Simulation summary

Sn2SiSe4 in P21/m, no. 11 by r²SCAN+rVV10 => principal EFG component V_zz at the Si site -0.43 ×10²¹ V/m², asymmetry parameter of the electric field gradient at Si 0.07